DFT results

| Compound | Space group | Method | Harmonic mean of the directional hole effective masses [m₀] |
|---|---|---|---|
| InAl5P6 | C222 | r²SCAN | 0.354 |